Computed values

formula & space group & theory & remark & result \\
\hline
3C-SiC & F-43m & DFT-PBEsol & - & volume of the unit cell (Z = 4) 83.27 Å³; volume per atom 10.41 Å³ \\
PdNb2Se6 & C2/m & rev-vdW-DF2 & - & unit cell volume 388.1 Å³; number of formula units Z 2 \\
C$_{5}$H$_{7}$Cl$_{2}$N$_{5}$ & Pnma & rVV10 & - & cell volume 810.2 Å³; number of atoms in the cell 76 \\
PtPbSeTe & Pmn2$_{1}$ & optB88-vdW & - & unit cell volume 219.4 Å³; number of formula units Z 2 \\
LuN & Fm-3m & r2SCAN+D4 & - & conventional cell volume 104.6 Å³; number of formula units Z 4; volume per atom 13.08 Å³ \\
CuYSn & P6$_{3}$mc & DFT-PBEsol & - & cell volume (6 atoms) 124.8 Å³ \\
MgZn2Rh3O8 & R-3m & DFT-r2SCAN & - & volume of the unit cell (hexagonal axes, Z = 3) 455.3 Å³ \\
AgCuZnPbTe4 & I-4 & DFT-PBEsol & - & cell volume (16 atoms) 484.3 Å³ \\
Sr$_{4}$Au$_{4}$BiSb & P4/m & SOGGA & - & volume of the unit cell (10 atoms) 268.3 Å³; volume per atom 26.83 Å³ \\
SrInGa & P3m1 & DFT-r2SCAN & doubtful: it relaxed to a cell whose proportions differ from the given one's by over 8% & cell volume (3 atoms) 87.33 Å³; volume per atom 29.11 Å³ \\
HoVO$_{4}$ & I4$_{1}$/amd & r2SCAN+D4 & - & volume of the conventional unit cell 312.0 Å³; number of formula units Z 4 \\
HgAsP & P4$_{1}$2$_{1}$2 & r2SCAN+rVV10 & - & unit cell volume 589.2 Å³; number of atoms in the cell 24 \\